Crystal  Symmetry  Method  N(EF) [per eV per atom]
Y8AsTe3S3  R-3m  r²SCAN+rVV10  0.34
filled skutterudite Fe4GdP12  -  DFT (r2SCAN)  0.29
HfNbRu2  Fm-3m  DFT (r2SCAN)  0.78
orthorhombic Ru5V2Si  Pbam  DFT (r2SCAN)  0.52